Within r2SCAN+rVV10, W$_7$MoSe$_{16}$ [P$\bar{6}$m2] is found to have an isochoric heat capacity (50 K) of 127 J/(mol K), an isochoric heat capacity (100 K) of 331 J/(mol K), an isochoric heat capacity (200 K) of 504 J/(mol K), an isochoric heat capacity (298 K) of 552 J/(mol K), an isochoric heat capacity (600 K) of 588 J/(mol K) and an isochoric heat capacity (1000 K) of 595 J/(mol K).
LaCrC$_2$ [Amm2] (at 4 GPa) was studied in PBEsol+DMFT, where its electronic heat capacity coefficient γ equals 16.692 mJ/(mol K²).
Within harmonic phonons (r2SCAN+U, with PBEsol+U's Born charges), Al$_3$MoO$_6$ [R32] is found to have a ratio of the lowest phonon gap's upper edge to its lower (1 if there is no gap) by r2SCAN+U of 1, a zero-point energy by r2SCAN+U of 86.4 meV per atom, a vibrational entropy at 298 K by r2SCAN+U of 120 J/(mol K) and a harmonic heat capacity at 298 K by r2SCAN+U of 166 J/(mol K).
ZnIrF6 [R-3] was studied in r²SCAN, where its vibrational entropy (50 K) equals 18.4 J/(mol K), its vibrational entropy (100 K) equals 58.4 J/(mol K), its vibrational entropy (200 K) equals 137.6 J/(mol K), its vibrational entropy (298 K) equals 199.2 J/(mol K), its vibrational entropy (600 K) equals 325.6 J/(mol K) and its vibrational entropy (1000 K) equals 424.8 J/(mol K).
NdPt$_2$Ge$_2$ [P4/nmm] was studied in r²SCAN (remark: 4f levels left out), where its energy above hull equals 11 meV/atom, its states at Fermi level equals 0.49 per eV per atom, its unenhanced Sommerfeld coefficient equals 5.75 mJ/(mol K²), its density equals 11.89 g/cm³ and its formation energy with spin-orbit coupling equals -0.970 eV/atom.
Within r²SCAN, MnNb$_3$Se$_6$ [P6$_3$22] is found to have an energy above hull of 0.0 meV/atom, a cohesive energy of 4.82 eV/atom, a states at Fermi level of 0.36 per eV per atom, an unenhanced Sommerfeld coefficient of 8.5 mJ/(mol K²) and a density of 6.37 g/cm³.
Within r²SCAN, HfTiIr$_6$ [P4/mmm] is found to have an energy above hull of 8 meV/atom, a cohesive energy of 7.53 eV/atom, a states at Fermi level of 0.71 per eV per atom, an unenhanced Sommerfeld coefficient of 13.36 mJ/(mol K²), a density of 19.34 g/cm³ and a formation energy with spin-orbit coupling of -0.804 eV/atom.
Within r2SCAN+rVV10, AgI$_2$Br$_4$ [P1] is found to have an energy above hull of 59 meV/atom, a cohesive energy of 1.83 eV/atom, a states at Fermi level of 0.28 per eV per atom, an unenhanced Sommerfeld coefficient of 4.55 mJ/(mol K²), a density of 5.01 g/cm³ and a formation energy with spin-orbit coupling of -0.121 eV/atom.
In the lab, WO3 (P21/c) shows a heat capacity of 73.8 J/(mol K) (298 K). Within r²SCAN, WO$_3$ [P2$_1$2$_1$2$_1$] is found to have an isochoric heat capacity (50 K) of 10.8 J/(mol K), an isochoric heat capacity (100 K) of 30.4 J/(mol K), an isochoric heat capacity (200 K) of 57.6 J/(mol K), an isochoric heat capacity (298 K) of 72.4 J/(mol K), an isochoric heat capacity (600 K) of 90.0 J/(mol K) and an isochoric heat capacity (1000 K) of 96.0 J/(mol K).
Ga3P2As [Imm2] was studied in GGA-PBEsol, where its lowest optical phonon at the zone centre (negative if imaginary) equals 84.12 cm⁻¹, its mean linear thermal expansion coefficient at 300 K equals 5.378 10⁻⁶/K, its mean Grüneisen parameter at 300 K equals 0.724, its heat capacity at constant pressure at 300 K equals 134.34 J/(mol K) and its entropy at 298.15 K equals 171.12 J/(mol K).
Within r²SCAN, Ba$_3$MgGa$_3$ [P6$_3$/mmc] is found to have an energy above hull of 85 meV/atom, a cohesive energy of 2.69 eV/atom, a states at Fermi level of 0.44 per eV per atom, an unenhanced Sommerfeld coefficient of 7.28 mJ/(mol K²) and a density of 4.53 g/cm³.
Zr4Cr2IrRh [P4/mmm] was studied in PBEsol+DMFT, where its electronic heat capacity coefficient γ equals 23.552 mJ/(mol K²).
columbite-type ZnV$_2$O$_6$ was studied in r²SCAN, where its isochoric heat capacity (50 K) equals 17.1 J/(mol K), its isochoric heat capacity (100 K) equals 58.5 J/(mol K), its isochoric heat capacity (200 K) equals 126.0 J/(mol K), its isochoric heat capacity (298 K) equals 162.9 J/(mol K), its isochoric heat capacity (600 K) equals 204.3 J/(mol K) and its isochoric heat capacity (1000 K) equals 216.9 J/(mol K).
Ru2O5 [C2/c] was studied in a learned potential, harmonic, at constant volume, without any electrons' part, on a structure that the potential relaxed and DFT didn't, where its harmonic heat capacity at 298 K by a learned potential equals 126.0 J/(mol K).
Y$_2$Ni$_4$Ge$_3$P [P4mm] was studied in r²SCAN, where its energy above hull equals 4 meV/atom, its cohesive energy equals 5.00 eV/atom, its states at Fermi level equals 0.53 per eV per atom, its unenhanced Sommerfeld coefficient equals 12.5 mJ/(mol K²) and its density equals 7.14 g/cm³.
Within r²SCAN, TiMn$_4$Ga [C2/m] is found to have an energy above hull of 36 meV/atom, a cohesive energy of 3.56 eV/atom, a states at Fermi level of 0.74 per eV per atom, an unenhanced Sommerfeld coefficient of 10.50 mJ/(mol K²) and a density of 6.40 g/cm³.